First-principles data

formula, space group, functional, result
Mg₆Pd₅Bi, No. 71, DFT (r2SCAN), d_NN(Mg–Pd) 2.68 Å; d_NN(Mg–Bi) 2.96 Å
AuGaSn₂, No. 160, DFT (r2SCAN), d_NN(Au–Sn) 2.83 Å; d_NN(Au–Ga) 2.86 Å
CaY₄Bi₅, No. 71, r2SCAN+rVV10, d_NN(Y–Bi) 3.12 Å; d_NN(Ca–Bi) 3.16 Å
BaMg₂AgZn, No. 107, DFT (r2SCAN), d_NN(Ag–Zn) 2.80 Å; d_NN(Mg–Zn) 2.86 Å; d_NN(Ba–Zn) 3.52 Å
Sc₂CrAgC, No. 123, DFT (r2SCAN), d_NN(Cr–C) 1.93 Å; d_NN(Sc–C) 2.30 Å; d_NN(Sc–Ag) 3.01 Å
Y3Pd2Ag2, Cmmm, DFT (r2SCAN), shortest Pd–Pd distance 2.70 Å; d_NN(Y–Pd) 2.84 Å; d_NN(Pd–Ag) 2.85 Å; d_NN(Y–Ag) 3.14 Å
NaMnVO₄, No. 62, r2SCAN+U, d_NN(V–O) 1.69 Å; d_NN(Mn–O) 2.08 Å; d_NN(Na–O) 2.27 Å
Na₃UNp₂N₆, No. 12, DFT (r2SCAN), d_NN(U–N) 2.19 Å; d_NN(Np–N) 2.27 Å; d_NN(Na–N) 2.65 Å